{"formula": "hexagonal HfAuGa intermetallic", "sg": "P-6m2, no. 187", "xc": "PBEsol + spin-orbit coupling", "temperature coefficient of resistance (TCR) at 300 K [% per K]": 0.35, "resistivity ρ at T = 77 K [μΩ cm]": 9.5, "8 nm wire resistivity at 300 K along the best of three axes [μΩ cm]": 85, "current-weighted carrier mean free path ℓ (300 K) [nm]": 10, "Drude scattering time τ at 300 K [fs]": 15, "electronic part of the thermal conductivity at 300 K derived from the electrical resistivity via the W–F law [W/(m K)]": 15}
{"formula": "Ta3W", "sg": "Immm", "xc": "PBEsol + spin-orbit coupling", "temperature coefficient of resistance (TCR) at 300 K [% per K]": 0.36, "resistivity ρ at T = 77 K [μΩ cm]": 2.0, "8 nm wire resistivity at 300 K along the best of three axes [μΩ cm]": 15, "current-weighted carrier mean free path ℓ (300 K) [nm]": 6.3, "Drude scattering time τ at 300 K [fs]": 8.9, "electronic part of the thermal conductivity at 300 K derived from the electrical resistivity via the W–F law [W/(m K)]": 62}
{"formula": "hexagonal LaPdTl intermetallic", "sg": "P-62m, no. 189", "xc": "PBEsol + spin-orbit coupling", "temperature coefficient of resistance (TCR) at 300 K [% per K]": 0.34, "resistivity ρ at T = 77 K [μΩ cm]": 17, "8 nm wire resistivity at 300 K along the best of three axes [μΩ cm]": 66, "current-weighted carrier mean free path ℓ (300 K) [nm]": 3.2, "Drude scattering time τ at 300 K [fs]": 7.4, "electronic part of the thermal conductivity at 300 K derived from the electrical resistivity via the W–F law [W/(m K)]": 9.1}
{"formula": "tetragonal LaAl4 intermetallic", "sg": "I4/mmm, no. 139", "xc": "r2SCAN", "temperature coefficient of resistance (TCR) at 300 K [% per K]": 0.37, "resistivity ρ at T = 77 K [μΩ cm]": 3.8, "8 nm wire resistivity at 300 K along the best of three axes [μΩ cm]": 33, "current-weighted carrier mean free path ℓ (300 K) [nm]": 6.4, "Drude scattering time τ at 300 K [fs]": 8.0, "electronic part of the thermal conductivity at 300 K derived from the electrical resistivity via the W–F law [W/(m K)]": 31}
{"formula": "monoclinic titanium carbide (Ti4C3)", "sg": "C2/m, no. 12", "xc": "r2SCAN", "temperature coefficient of resistance (TCR) at 300 K [% per K]": 0.49, "resistivity ρ at T = 77 K [μΩ cm]": 1.4, "8 nm wire resistivity at 300 K along the best of three axes [μΩ cm]": 38, "current-weighted carrier mean free path ℓ (300 K) [nm]": 7.0, "Drude scattering time τ at 300 K [fs]": 16, "electronic part of the thermal conductivity at 300 K derived from the electrical resistivity via the W–F law [W/(m K)]": 25}
{"formula": "Ni2TaAl", "sg": "Fm-3m", "xc": "r2SCAN", "temperature coefficient of resistance (TCR) at 300 K [% per K]": 0.34, "resistivity ρ at T = 77 K [μΩ cm]": 13, "8 nm wire resistivity at 300 K along the best of three axes [μΩ cm]": 73, "current-weighted carrier mean free path ℓ (300 K) [nm]": 2.2, "Drude scattering time τ at 300 K [fs]": 4.4, "electronic part of the thermal conductivity at 300 K derived from the electrical resistivity via the W–F law [W/(m K)]": 12}